DFT results

HfAuAg, (110) film, approx. thickness 8 Å, Hg instead of the outermost Ag / HSE06 / theoretical band gap 0.00 eV
CrNi₂Al (space group Pm3̄m, No. 221) / MACE-MPA-0 (machine-learned potential) (remark: not the ground state) / formation energy -0.21 eV/atom
CsEuSiS₄ (space group P2₁2₁2₁, No. 19) / r2SCAN+rVV10 / rms displacement along one axis at 0 K (Cs) 0.052 Å / rms displacement along one axis at 0 K (Eu) 0.039 Å / rms displacement along one axis at 0 K (Si) 0.050 Å / rms displacement along one axis at 0 K (S) 0.056 Å
Ag₂SiF₇ (space group C2/c, No. 15) / r2SCAN+rVV10 / magnetic moment 0.00 μB/atom